{"formula": "GdPtAs", "sg": "P6₃/mmc", "xc": "DFT-r2SCAN", "cell volume V (12 atoms) [Å³]": 247.3}
{"formula": "MgInMoO₄", "sg": "Imma", "xc": "r2SCAN+U", "cell volume V [Å³]": 342.4, "number of atoms in the cell": 28}